CuPbGeAs₃ (P1, #1) | r2SCAN+rVV10 (remark: doubtful: it includes the strain energy of another functional's geometry) | mixing energy relative to CuGe₂As₃ and CuPb₂As₃ in the Cc structure: 7.670 meV atom⁻¹